Computed values

| Crystal | Symmetry | Theory | Result |
|---|---|---|---|
| K5AuP2 (potassium gold phosphide) | #194 | PBE | conventional cell volume (16 atoms) 532.0 Å³ |
| ZnNiMn2O6 (zinc nickel manganese oxide) | #146 | r2SCAN+U | cell volume V (hexagonal axes) 288.6 Å³; number of atoms in the cell 30 |
| Sr3In2O6 (strontium indium oxide) | #139 | HSE06 | unit cell volume 346.9 Å³; number of atoms in the cell 22 |
| LiNi2Si | Fm-3m | PBEsol | cell volume 164.3 Å³; number of atoms in the cell 16 |
| BaLaGa3O7 | Cmm2 | r2SCAN | unit cell volume 725.8 Å³; number of atoms in the cell 48; volume per atom 15.12 Å³ |
| Y4Ga3Te (yttrium gallium telluride) | #63 | r2SCAN | cell volume V 807.0 Å³; number of atoms in the cell 32 |
| V2MnCo2Si | I41/amd | r2SCAN | unit cell volume (Z = 8) 581.8 Å³ |
| ScIn(PO4)2 | #119 | HSE06 | cell volume 258.2 Å³; number of atoms in the cell 24 |